DFT results

Formula	Space group	Functional	Result
cerium hexaboride	Pm-3m	MS2	cell volume 69.65 Å³; number of formula units Z 1
elemental antimony	Pm-3m	DFT-r2SCAN	unit cell volume (1 atom) 29.40 Å³